{"compound": "LaMo2SiGeC", "space_group": "#99", "method": "PET-OMat-S (machine-learned potential)", "average volume per atom [Å3/atom]": 16.8}
{"compound": "Sr4ZnIn", "space_group": "#123", "method": "r²SCAN", "remark": "metallic, and in good metals electrons carry most of the heat", "electronic contribution to the thermal conductivity at 300 K (Wiedemann–Franz law) [W/m-K]": 17, "K/μ": 1.47, "longitudinal sound velocity vL [km s⁻¹]": 3.14, "vt [km s⁻¹]": 1.87, "mean sound speed [km s⁻¹]": 2.07, "Debye temperature θD [K]": 182, "theoretical minimum κL [W/m-K]": 0.33}